Within HSE, Na2Ni(NH3)2(NH2)4 in I4/m is found to have a calculated E_g^dir of 3.60 eV and a calculated band gap with SOC of 3.56 eV.
Within r²SCAN, calcium ruthenium iridium arsenide (CaRuIrAs2) in I-4m2 is found to have an occupation n_4p per As atom of 3.7 and an occupied As 4p band centre relative to E_F of -4.88 eV.
lithium scandium zirconium selenide (Li3Sc3ZrSe8) in R-3m was studied in r²SCAN shifted to the HSE06 gap, where its calculated excess of the optical onset over the energy gap equals 0.23 eV, its threshold energy for direct absorption of 10 per micrometer equals 2.63 eV, its direct absorption coefficient at 589 nm equals 1.8 per μm and its ideal PCE at 0.5 μm absorber thickness (direct transitions only) equals 22.3 %.
Within r²SCAN + spin-orbit coupling, rubidium sodium aluminum fluoride (Rb2NaAl6F21) in C2 is found to have a r2SCAN+SOC band gap of 8.22 eV.
the La-Pt-Zn compound La2Pt2Zn3 in C2/m was studied in r²SCAN, where its electric field gradient (EFG) V_zz at lanthanum nuclei equals -10.7 ×10²¹ V/m², its asymmetry parameter η of the La EFG tensor equals 0.68, its modulus of the lanthanum nuclear quadrupole coupling e²Qq/h equals 53.3 MHz and its position of the highest-frequency peak in the lanthanum NQR spectrum equals 10.9 MHz.
A Ni dopant on a Cu site (site 2 of 2) in kesterite copper zinc germanium sulfide (12.5% Ni-doped) was studied in r²SCAN, where its net spin magnetisation per cell equals 1 μ_B and its maximum atom-resolved spin moment equals 0.844 μ_B.
Within GGA-PBEsol, cesium titanium oxide (CsTi3O6) in C2/m is found to have a shear modulus of 30 GPa and a modulus of elasticity in tension of 79 GPa.
A random solid solution of Lu2Ru0.25Ti1.75O7 in Fd-3m was studied in r²SCAN (remark: The cell didn't keep the structure that is given, since the atoms of one kind of site moved 0.18 Å together, so its values are those of a distorted form), where its V/N equals 11.4 Å³ per atom.